Computed values

When Cr₃Rh (Pm3̄m) is calculated with rSCAN, the cell volume V is 48.13 Å³, the number of formula units Z is 1 and the volume per atom is 12.03 Å³. When MoSi (Pm3̄m) is calculated with r²SCAN, the cell volume V is 27.81 Å³ and the number of atoms in the cell is 2. When ZnMoO₃ (R3c) is calculated with r²SCAN, the cell volume V (hexagonal axes) is 323.6 Å³ and the number of atoms in the cell is 30. We ran MS1 on CaRhFeAsP (C2) and found that its cell volume V (Z = 2) is 160.7 Å³. We ran GGA-PBEsol on Co3AlSi5 (C2/c) and found that its cell volume V is 461.6 Å³ and its number of atoms in the cell is 36. When Cd₃ZnSTeSe₂ (Amm2) is calculated with PET-OMAD-S (machine-learned potential), the cell volume V is 434.4 Å³ and the number of formula units Z is 2. When PbGeO₄ (I4₁md) is calculated with GGA-PBE, the cell volume V is 295.0 Å³ and the number of atoms in the cell is 24. We ran GGA-PBEsol on CrZrCN (R3m) (remark: not the ground state) and found that its cell volume V (hexagonal axes, Z = 3) is 124.6 Å³ and its volume per atom is 10.39 Å³. We ran PET-OMAD-S (machine-learned potential) on Ta (Im-3m) and found that its cell volume V (2 atoms) is 35.33 Å³ and its volume per atom is 17.67 Å³. We ran r²SCAN on W3Ni (P21/m) and found that its cell volume V (80 atoms) is 1162 Å³. We ran CHGNet 0.3.0+D3(BJ) (machine-learned potential) on double perovskite Ba₂LuRuO₆ and found that its cell volume V is 572.6 Å³ and its number of formula units Z is 4. We ran r²SCAN on AgMg8Cd7Te16 (P-4) and found that its cell volume V is 1097 Å³ and its number of atoms in the cell is 32. We ran vdW-DF2 on LaScIr (P4/nmm) and found that its cell volume V is 153.0 Å³ and its number of atoms in the cell is 6. When PdTeI₂ (P2₁/m) is calculated with r²SCAN+D3(BJ), the cell volume V is 246.2 Å³, the number of atoms in the cell is 8 and the volume per atom is 30.78 Å³. When Ca₃CoNb₂O₉ (P3̄m1) is calculated with GGA-PBEsol, the cell volume V (Z = 1) is 181.6 Å³ and the volume per atom is 12.11 Å³. We ran LDA on Ge₅SSe₂Te₂ (R3m) and found that its cell volume V (hexagonal axes) is 688.2 Å³ and its number of formula units Z is 3. We ran r²SCAN on bct Si (I4/mmm) and found that its cell volume V is 170.2 Å³ and its number of atoms in the cell is 8. We ran r²SCAN on YScNi4 (F-43m) and found that its cell volume V is 341.5 Å³, its number of atoms in the cell is 24 and its volume per atom is 14.23 Å³. When Ba5Co4MnO14 (P21) is calculated with r²SCAN+U, the cell volume V is 664.3 Å³ and the number of atoms in the cell is 48. We ran PET-OMat-S (machine-learned potential) on AlB₄As₅ (R3m) and found that its cell volume V (hexagonal axes) is 469.3 Å³, its number of atoms in the cell is 30 and its volume per atom is 15.64 Å³. We ran HSE on Be2Ge2As3P (C2) and found that its cell volume V (16 atoms) is 305.6 Å³. When Ag₂CuSnTe₄ (Ama2) is calculated with PET-OMat-S (machine-learned potential), the cell volume V is 1013 Å³ and the number of atoms in the cell is 32. When KFe₂Cl₆ (P1̄) is calculated with r²SCAN+U+rVV10, the cell volume V (18 atoms) is 467.5 Å³. We ran r²SCAN on MoPAs (Cmc21) and found that its cell volume V is 190.1 Å³ and its number of formula units Z is 4. We ran GGA-PBEsol on Mn₂Mo₃Pt₂Ni₃ (P4/mmm) and found that its cell volume V is 132.2 Å³ and its number of formula units Z is 1. We ran MACE-MPA-0 (machine-learned potential) on CaZnOS (P6₃mc) and found that its cell volume V (Z = 2) is 141.5 Å³. When cristobalite-type PNO (I2₁2₁2₁) is calculated with PBEsol+D3, the cell volume V is 142.0 Å³ and the number of formula units Z is 4. When La₂Ag₃Zn (Cm) is calculated with r²SCAN, the cell volume V is 286.1 Å³ and the number of atoms in the cell is 12. We ran GGA-PBEsol on CdGaF₆ (R3̄) and found that its cell volume V (hexagonal axes) is 320.5 Å³ and its number of atoms in the cell is 24. We ran r²SCAN+SOC on K2HgSnSe4 (I-42m) and found that its cell volume V is 464.0 Å³, its number of atoms in the cell is 16 and its volume per atom is 29.00 Å³. We ran GGA-PBEsol on Rh₃Ni (Pmmm) and found that its cell volume V is 51.22 Å³, its number of formula units Z is 1 and its volume per atom is 12.81 Å³. We ran PET-MAD-S 1.6 (machine-learned potential) on Cd₃Zn₂SeTe₄ (Cm) and found that its cell volume V is 624.1 Å³, its number of atoms in the cell is 20 and its volume per atom is 31.20 Å³.